ScRh3O6 (space group R3)
functional: r2SCAN
average volume per atom: 10.9 Å³ per atom

P3_221 SiO2(10-10)/I-42d CuInSe2(101)
functional: r²SCAN+rVV10
shortest interfacial contact distance: 2.00 Å

Ba2CdRuO6 (space group C2/m)
functional: r2SCAN
per-atom electron population of the occupied O(2p) states: 5.1
band center ε_2p − EF of occupied O states: -2.59 eV

zincblende aluminum phosphide, Pd_{Al}, 1 in every 27 substituted
functional: optB88-vdW
remark: doubtful: it includes the strain energy of another functional's geometry
substitutional energy: 2.66 eV

Ta4GeSi7 (space group Pmm2)
functional: PBEsol
bulk modulus B: 189 GPa

SrCa3Sn2 (space group Pmc2_1)
functional: HSE06+SOC
σc/τ (undoped, 300 K): 3.3e-05 ×10¹⁸ per Ω m s
σc/τ (undoped, 600 K): 0.025 ×10¹⁸ per Ω m s
σc/τ (undoped, 900 K): 0.30 ×10¹⁸ per Ω m s

ScPt2Ni (space group Cmmm)
functional: HSE06
calculated electronic band gap: 0.00 eV

LiTl2RhCl6 (space group P-3m1)
functional: r²SCAN+rVV10
shear modulus G: 7.2 GPa
Young's modulus (Y): 19.5 GPa
ν: 0.35
crystal density: 5.13 g/cc
incompressibility K: 20.8 GPa
universal anisotropy: 9.8

Ca2Au2Ga3 (space group C2/m)
functional: r2SCAN
calculated electronic band gap: 0.00 eV

P6_3/m LaBr3(10-11)/Fm-3m MgO(100)
functional: r²SCAN+rVV10
W_sep: 0.201 J/m2
shortest interfacial contact distance: 3.05 Å
interface dipole: 0.0262 eV

K3ReTeO8 (space group R3m)
functional: r2SCAN
energy separation between the two highest valence bands: 0.09 eV

LaPtZn (space group P-62m)
functional: r2SCAN
nearest-neighbour Pt–Zn distance: 2.66 Å
nearest-neighbour La–Pt distance: 3.03 Å

Fe2Rh5Pt (space group I4/mmm), +3% biaxial strain in (001), no Poisson relaxation
functional: PBEsol+DMFT
largest local d moment surviving at long times in the paramagnet: 2.813 μB
maximum instantaneous local moment of a d shell: 3.001 μB

Ti2Ni2AlBi (space group I-42d)
functional: HSE06
calculated electronic band gap: 0.66 eV

CaCu(SeO3)2 (space group C2/c)
functional: r2SCAN
mean force-constant self-term for Ca: 91 N/m
mean force-constant self-term for Cu: 229 N/m
mean force-constant self-term for Se: 562 N/m
mean force-constant self-term for O: 231 N/m

non-crystalline Hf28.1Ba7.9O64
functional: r²SCAN+rVV10
remark: a learned potential made the glass; this method failed its lab check; its conductivities tend to be low
κAF at 600 K: 0.771 W/mK